First-principles data

compound, symmetry, functional, result
Cu3Te, Pm-3m, TM, unit cell volume (Z = 1) 57.22 Å³
HfTi3CrC5, R3m, DFT (r2SCAN), unit cell volume (hexagonal axes) 306.9 Å³; number of formula units Z 3; volume per atom 10.23 Å³